crystal & symmetry & theory & result & experiment \\
\hline
Sr3YFe2O8 & Cm & r2SCAN+U & electron density-of-states effective mass 0.88 m_0; effective density of states at the conduction band edge at 300 K 2.1e+19 cm^-3; ΔE to next CB (same spin) 4.68 eV; ΔE from CBM to opposite-spin CBM 0.74 eV; effective mass (holes) 3.2 m_0; effective hole mass for density of states calculations 2.6 m_0 & - \\
LiBa$_2$AsO & P2$_1$/m, no. 11 & r2SCAN+rVV10 & electron density-of-states effective mass 0.75 m_0; effective density of states at the conduction band edge at 300 K 1.6e+19 cm^-3; E$_{CB2}$ − E$_{CB1}$ 0.75 eV; effective mass (holes) 0.66 m_0; effective hole mass for density of states calculations 2.1 m_0; effective DOS N$_v$ (T = 300 K) 7.4e+19 cm^-3 & - \\
LaPuH$_5$ & Cc, no. 9 & DFT-r2SCAN & electron density-of-states effective mass 2.6 m_0; effective density of states at the conduction band edge at 300 K 1e+20 cm^-3; ΔE to next CB (same spin) 0.01 eV; effective mass (holes) 4.5 m_0; effective hole mass for density of states calculations 8.2 m_0; effective DOS N$_v$ (T = 300 K) 5.9e+20 cm^-3 & - \\
(NS2)(AsF6) & C2/m & r2SCAN+rVV10 & electron density-of-states effective mass 9.8 m_0; effective density of states at the conduction band edge at 300 K 7.7e+20 cm^-3; E$_{CB2}$ − E$_{CB1}$ 0.02 eV; effective mass (holes) 3.0 m_0; effective hole mass for density of states calculations 5.4 m_0; effective DOS N$_v$ (T = 300 K) 3.1e+20 cm^-3 & - \\
FeF$_2$·2H$_2$O & C2/m, no. 12 & r2SCAN+U+rVV10 & electron density-of-states effective mass 0.64 m_0; effective density of states at the conduction band edge at 300 K 1.3e+19 cm^-3; ΔE to next CB (same spin) 0.23 eV; effective mass (holes) 20 m_0; effective hole mass for density of states calculations 18 m_0; effective DOS N$_v$ (T = 300 K) 2e+21 cm^-3 & - \\
rock-salt PbTe & - & r2SCAN+rVV10 & electron density-of-states effective mass 0.48 m_0; effective density of states at the conduction band edge at 300 K 8.4e+18 cm^-3; E$_{CB2}$ − E$_{CB1}$ 0.35 eV; effective mass (holes) 0.14 m_0; effective hole mass for density of states calculations 0.45 m_0; effective DOS N$_v$ (T = 300 K) 7.5e+18 cm^-3 & hole mass = 0.14 m_e (halite, density-of-states) \\
LaScO$_2$Te & Cmcm, no. 63 & DFT-r2SCAN & electron density-of-states effective mass 3.3 m_0; effective density of states at the conduction band edge at 300 K 1.5e+20 cm^-3; E$_{CB2}$ − E$_{CB1}$ 0.19 eV; effective mass (holes) 0.53 m_0; effective hole mass for density of states calculations 2.8 m_0; effective DOS N$_v$ (T = 300 K) 1.2e+20 cm^-3 & - \\
BaCeAuSe$_3$ & Cmcm, no. 63 & r2SCAN+rVV10 & electron density-of-states effective mass 1.7 m_0; effective density of states at the conduction band edge at 300 K 5.6e+19 cm^-3; ΔE to next CB (same spin) 0.00 eV; effective hole mass for density of states calculations 31 m_0; effective DOS N$_v$ (T = 300 K) 4.3e+21 cm^-3; ΔE to next VB (same spin) 0.00 eV & - \\
RbNa$_2$GeF$_8$ & P2/m, no. 10 & DFT-r2SCAN & electron density-of-states effective mass 17 m_0; effective density of states at the conduction band edge at 300 K 1.8e+21 cm^-3; ΔE to next CB (same spin) 4.61 eV; effective mass (holes) 29 m_0; effective hole mass for density of states calculations 24 m_0; effective DOS N$_v$ (T = 300 K) 3e+21 cm^-3 & - \\
CoGaAlS4 & P4122 & DFT-r2SCAN & electron density-of-states effective mass 19 m_0; effective density of states at the conduction band edge at 300 K 2.1e+21 cm^-3; ΔE to next CB (same spin) 0.00 eV; effective mass (holes) 6.4 m_0; effective hole mass for density of states calculations 6.7 m_0; effective DOS N$_v$ (T = 300 K) 4.3e+20 cm^-3 & - \\
BaSnS$_2$ & P2$_1$/m, no. 11 & r2SCAN+rVV10 & electron density-of-states effective mass 1.3 m_0; effective density of states at the conduction band edge at 300 K 3.9e+19 cm^-3; E$_{CB2}$ − E$_{CB1}$ 0.18 eV; effective mass (holes) 0.95 m_0; effective hole mass for density of states calculations 1.9 m_0; effective DOS N$_v$ (T = 300 K) 6.5e+19 cm^-3 & - \\
Zn$_4$V$_2$O$_9$ & P-3c1, no. 165 & DFT-r2SCAN & electron density-of-states effective mass 1.6 m_0; effective density of states at the conduction band edge at 300 K 5.1e+19 cm^-3; E$_{CB2}$ − E$_{CB1}$ 0.00 eV; effective mass (holes) 1.8 m_0; effective hole mass for density of states calculations 4.2 m_0; effective DOS N$_v$ (T = 300 K) 2.2e+20 cm^-3 & - \\